Calculated properties

- GeInN<sub>2</sub>V<sub>4</sub> (P-6m2): r2SCAN N(E) within ~0.2 eV of E<sub>F</sub> 0.790 states/eV per atom
- AgO<sub>8</sub>P<sub>3</sub> (C2/m), (110) slab, film 12.3 angstroms in thickness: r2SCAN E<sub>vac</sub> − E<sub>VBM</sub> 6.63 eV
- Ni5SiSb (P4/mmm): r2SCAN V/N 12.6 A^3/atom
- O<sub>2</sub>Rb<sub>2</sub> (Immm): r2SCAN CBM effective mass 0.71 m₀
- AsCsS (C2/m): r²SCAN+rVV10 electric field gradient (EFG) V<sub>zz</sub> at cesium nuclei -9.71 ×10²¹ V/m², electric field gradient asymmetry η at the cesium nucleus 0.67, Cs quadrupolar coupling constant C<sub>Q</sub> (absolute value) 0.805 MHz, highest ν<sub>NQR</sub>(Cs) 0.164 MHz, electric field gradient (EFG) V<sub>zz</sub> at arsenic nuclei -15.6 ×10²¹ V/m², electric field gradient asymmetry η at the arsenic nucleus 0.27
- Li4La3Ge4 (Immm): r2SCAN ħω_p 2.45 eV, v<sub>F</sub>,rms 4.12 ×10⁵ m/s, λ × ρ<sub>0</sub> 35.7 ×10⁻¹⁶ Ω m², minimum plasma frequency 1.79 eV, plasma frequency along the direction where it is highest 3.07 eV, resistivity–mean free path product along the best axis 23.2 ×10⁻¹⁶ Ω m²
- Ni<sub>2</sub>Pd<sub>3</sub>Pt<sub>2</sub> (C2/m): r2SCAN electric field gradient (EFG) V<sub>zz</sub> at nickel nuclei 3.16 ×10²¹ V/m², Ni quadrupolar coupling constant C<sub>Q</sub> (absolute value) 12.4 MHz, highest ν<sub>NQR</sub>(Ni) 6.20 MHz
- Mn<sub>2</sub>O<sub>9</sub>Sr<sub>3</sub>W (P-3m1): r2SCAN Curie point 335 K, mean-field critical temperature 712 K, Curie-Weiss temperature θ<sub>CW</sub> 712 K, magnon energy bandwidth 187 meV